DFT results

GFN1-xTB (tight binding) gives trigonal Al3P2As [P3m1] a bulk modulus B0 of 69 GPa.
r²SCAN gives tetragonal SrIr2SnSi [P4/nmm] a net magnetization of 0.00 Bohr magnetons per atom.
r²SCAN gives La2Y2OsBr4 [C2/c] (temperature: 300) a relative weight of four-phonon processes in the scattering of heat-conducting phonons at room temperature (r2SCAN Boltzmann transport) of 8 % and a phonon MFP at 50% of cumulative κL at room temperature from the Boltzmann transport equation with r2SCAN of 13.4 nm.
PBEsol, from the optical spectrum predicts that hexagonal CaHf2N3 [P63/mmc] (wavelength: 633, thickness: 10) has an intraband plasma frequency of 4.45 eV.